| compound | symmetry | case | method | spread of the absorption onset energy E_onset between polarisations [eV] | optical absorption coefficient α at 589 nm [per μm] | photovoltaic efficiency limit for an absorber thickness of 500 nm [%] | high-frequency dielectric constant ε∞ in the independent-particle approximation | Abbe number Vd |
|---|---|---|---|---|---|---|---|---|
| Lu2MoO6 | C2/c | gap: HSE06, wavelength: 589, thickness: 500 | r2SCAN with independent particles and HSE06's gap | 0.06 | 0.00 | 0.5 | 4.72 | 24.3 |